Pd2AgSn2 (P3m1) | BLYP | volume of the conventional unit cell (5 atoms) 108.5 Å³ | volume per atom 21.70 Å³
CaLa3Pd2Zn4 (C2) | r²SCAN | unit cell volume (20 atoms) 453.7 Å³ | volume per atom 22.68 Å³
Cd2Zn2S3Se (Cm) | SOGGA11 | volume of the unit cell 398.0 Å³ | number of formula units Z 2 | volume per atom 24.87 Å³
LuNbO4 (Cmmm) | SevenNet-l3i5 (machine-learned potential) | unit cell volume 157.5 Å³ | number of atoms in the cell 12
Ca2Rh2Zn (C2/c) | GGA-PBEsol | cell volume V (20 atoms) 397.2 Å³
Fe3Ge (P63/mmc) | LDA | volume of the conventional unit cell (8 atoms) 85.84 Å³
Mg2H4MoWO10 (P1) | PET-OMAD-S (machine-learned potential) | conventional cell volume 212.6 Å³ | number of formula units Z 1
Al3S4 (Fd-3m) | r2SCAN+D4 | unit cell volume 993.7 Å³ | number of atoms in the cell 56 | volume per atom 17.75 Å³
C28H32N2O4S4 (P-1) | r2SCAN+rVV10 | unit-cell volume (70 atoms) 648.9 Å³
Cd3Y2Pb3 (P-6m2) | PW91 | unit cell volume (Z = 1) 233.3 Å³
Ba2SbCl (R-3m) | LDA | volume of the unit cell (hexagonal axes) 434.1 Å³ | number of atoms in the cell 12 | volume per atom 36.17 Å³
Ag3Sn (P63/mmc) | AM05 | unit cell volume (Z = 2) 145.0 Å³
MgZn3O4 (P6_3mc) | r²SCAN | unit-cell volume 189.0 Å³ | number of formula units Z 2
Ba2TaSnO6 (P4/mmm) | r²SCAN | conventional cell volume (Z = 1) 145.5 Å³
TlBa2PuF8 (I-4m2) | r²SCAN | volume of the conventional unit cell (24 atoms) 450.2 Å³
W2TeO9 (P-3m1) | PET-OMAD-S (machine-learned potential) | unit cell volume (Z = 1) 167.9 Å³ | volume per atom 13.99 Å³